Computed values

According to r2SCAN, CsTl4 (space group I4/mmm) has a volume of the unit cell of 367.4 Å³, a number of atoms in the cell of 10 and a volume per atom of 36.74 Å³.

According to SevenNet-0 (machine-learned potential), NaMoIn2F6 (space group Fm-3m) has a cell volume of 681.6 Å³, a number of atoms in the cell of 40 and a volume per atom of 17.04 Å³.